Simulation summary

bcc Mo / r2SCAN / volume of the unit cell: 31.39 Å³ / number of atoms in the cell: 2
Ga2NSb (Pmc21) / HISS / volume of the conventional unit cell: 146.2 Å³ / number of formula units Z: 2
ErRh3Be2 intermetallic (Imma) / PBEsol / unit cell volume: 328.3 Å³ / number of atoms in the cell: 24 / volume per atom: 13.68 Å³
Fe2PtNi intermetallic (Pmmm) / PBEsol / unit-cell volume: 48.66 Å³ / number of atoms in the cell: 4 / volume per atom: 12.16 Å³